When a Mg antisite on the Be site (Mg_Be) in MgBeO₂ (space group No. 33) (in the growth regime where the defect forms most readily) is calculated with r2SCAN with HSE06 band edges, the formation energy with Fermi level in mid gap is 0.76 eV.
When Al vacancy in defect chalcopyrite CdAl2Te4 (space group I-4) (site 2b at 0 0 0.5, in the growth that favours it most) is calculated with r2SCAN+rVV10 with HSE06 band edges (remark: further charges may be stable), the formation energy with Fermi level in mid gap is 1.58 eV.
We ran r2SCAN with HSE06 band edges on F on O's site in Cd2(SO4)(OH)2 (space group C2/c) (site 8f at 0.18 0.13 0.8, in the growth that favours it most) and found that its formation energy with Fermi level in mid gap is 0.41 eV.
We ran r2SCAN with HSE06 band edges on interstitial Te in Cu2TiTe3 (space group C2/m) (in the growth that favours it most) (remark: further charges may be stable) and found that its formation energy with Fermi level in mid gap is 2.10 eV.
We ran r2SCAN with HSE06 band edges on a Zn vacancy (V_Zn) in zinc-blende ZnO (in the growth regime where the defect forms most readily) and found that its formation energy with Fermi level in mid gap is 4.14 eV.
We ran r2SCAN+rVV10 with HSE06 band edges on a F substitutional on Cl (F_Cl) in NbSeCl₃ (space group No. 13) (4g (0.16, 0.18, 0.54), in the defect's most favourable growth limit) and found that its formation energy with Fermi level in mid gap is 0.40 eV.
When a N substitutional on Te (N_Te) in sulvanite Cu₃NbTe₄ (in the growth regime where the defect forms most readily) is calculated with r2SCAN+rVV10 with HSE06 band edges, the formation energy with Fermi level in mid gap is 2.28 eV.
We ran r2SCAN with HSE06 band edges on interstitial H in arsenopyrite-type RhP2 (space group P21/c) (in the growth that favours it most) (remark: further charges may be stable) and found that its formation energy with Fermi level in mid gap is 1.74 eV.